Calculated properties

vdW-DF3-opt2 predicts that ordered Zn0.75Cd0.25O [Pm-3m, No. 221] (remark: doubtful: the cell and its end members may not have kept one structure) has an excess enthalpy over a mechanical mixture of Fm-3m ZnO and Fm-3m CdO of 92.30 meV atom⁻¹.